First-principles data

Co$_8$MnAl$_3$Ga$_4$ (space group Pm-3m) was studied in DFT-PBEsol, where its cell volume (Z = 1) equals 181.1 Å³ and its volume per atom equals 11.32 Å³.
cyclohexasulfur (S) was studied in rev-vdW-DF2, where its cell volume (hexagonal axes) equals 407.5 Å³, its number of atoms in the cell equals 18 and its volume per atom equals 22.64 Å³.
Within DFT-r2SCAN, TiZrGe$_2$Si$_2$ (space group F222) is found to have a unit cell volume (24 atoms) of 388.4 Å³.
Within DFT-r2SCAN, CoIr$_2$Te$_6$ (space group C2/m) is found to have a unit cell volume of 442.1 Å³, a number of atoms in the cell of 18 and a volume per atom of 24.56 Å³.
Within MACE-MPA-0 (machine-learned potential), Sc$_4$SnBiTe$_2$ (space group P2/m) is found to have a cell volume (Z = 1) of 209.6 Å³ and a volume per atom of 26.20 Å³.
Within SevenNet-0 (machine-learned potential), VNbMoP$_3$ (space group R3) is found to have a unit-cell volume (hexagonal axes, 18 atoms) of 265.3 Å³ and a volume per atom of 14.74 Å³.
Li2Cu2SiTe4 (space group Pnma) was studied in DFT-r2SCAN, where its conventional cell volume equals 896.0 Å³, its number of atoms in the cell equals 36 and its volume per atom equals 24.89 Å³.
TlCdSbCl6 (space group P312) was studied in DFT-PBEsol, where its volume of the unit cell equals 277.5 Å³ and its number of formula units Z equals 1.
Sc$_6$AgAl$_5$ (space group Cmmm) was studied in DFT-r2SCAN, where its cell volume (Z = 2) equals 467.5 Å³ and its volume per atom equals 19.48 Å³.
CsRbTeF$_4$Br$_2$ (space group I-4m2) was studied in DFT-PBEsol, where its unit cell volume (18 atoms) equals 526.8 Å³.
CaCu$_2$S$_2$ (space group I4/mmm) was studied in AM05, where its conventional cell volume (Z = 2) equals 160.7 Å³.
EuCu (space group Pm-3m) was studied in PET-OMat-S (machine-learned potential), where its unit-cell volume (Z = 1) equals 48.14 Å³ and its volume per atom equals 24.07 Å³.
PdAl2S4 (space group P42/mnm) was studied in r2SCAN+rVV10, where its conventional cell volume equals 300.7 Å³, its number of formula units Z equals 2 and its volume per atom equals 21.48 Å³.
Within DFT-r2SCAN, CoN (space group F-43m) is found to have a conventional cell volume of 75.14 Å³ and a number of atoms in the cell of 8.
Within DFT-r2SCAN, SrAl$_2$Si$_2$ (space group Pnma) is found to have a unit cell volume of 444.8 Å³ and a number of atoms in the cell of 20.
Cs$_{16}$Hg$_7$SnI$_8$Br$_{24}$ (space group Cm) was studied in HSEsol, where its unit-cell volume equals 4804 Å³, its number of atoms in the cell equals 112 and its volume per atom equals 42.89 Å³.
Within HSE06+D3, GaAl$_2$Se$_3$ (space group C2/m) is found to have a unit cell volume of 613.0 Å³ and a number of formula units Z of 4.
Ti$_4$C$_3$ (space group I4/mmm) was studied in MACE-MPA-0 (machine-learned potential), where its cell volume V (14 atoms) equals 160.9 Å³.
Within PET-OMAD-S (machine-learned potential), Ru2CuAl (space group P4/mmm) is found to have a cell volume V (4 atoms) of 51.00 Å³.
Within r2SCAN+rVV10, CsNbTe$_3$ (space group P6$_3$/mmc) is found to have a unit cell volume of 355.3 Å³ and a number of formula units Z of 2.
La4FeSb2S10 (space group Pbcm) was studied in r2SCAN+D4, where its unit cell volume equals 1530 Å³, its number of formula units Z equals 4 and its volume per atom equals 22.50 Å³.
Pt$_3$AuSn$_8$ (space group R-3) was studied in DFT-PBEsol, where its volume of the unit cell (hexagonal axes) equals 842.7 Å³, its number of atoms in the cell equals 36 and its volume per atom equals 23.41 Å³.
Within DFT-PBEsol, Sr$_2$GaTe$_4$ (space group P2$_1$/m) is found to have a unit cell volume of 451.7 Å³ and a number of atoms in the cell of 14.
Ba$_2$NiGa (space group R3m) was studied in DFT-PBEsol, where its unit cell volume (hexagonal axes, Z = 3) equals 409.9 Å³.
Within DFT-PBEsol, WMoIrAg (space group Pmm2) is found to have a conventional cell volume of 60.32 Å³ and a number of atoms in the cell of 4.
Ge$_5$SiN$_8$ (space group I-4) was studied in DFT-PBE, where its unit-cell volume equals 316.4 Å³, its number of formula units Z equals 2 and its volume per atom equals 11.30 Å³.
Within DFT-r2SCAN, HfCoSi (space group Pnma) is found to have a volume of the conventional unit cell (Z = 4) of 170.6 Å³.
HfTiSe2Te2 (space group P3m1) was studied in r2SCAN+D3(BJ), where its unit cell volume equals 157.4 Å³ and its number of formula units Z equals 1.
Na$_6$NiO$_4$ (space group Cmc2$_1$) was studied in r2SCAN+U, where its unit cell volume equals 570.7 Å³ and its number of atoms in the cell equals 44.
Within WC, CuGaS2 (space group Pmm2) is found to have a cell volume V (4 atoms) of 74.22 Å³.
AcGaO$_3$ (space group R-3c) was studied in DFT-HSE06, where its cell volume V (hexagonal axes, Z = 6) equals 367.5 Å³.
Within r2SCAN+rVV10, ScNi$_4$Sb (space group F-43m) is found to have a unit cell volume (24 atoms) of 317.2 Å³ and a volume per atom of 13.22 Å³.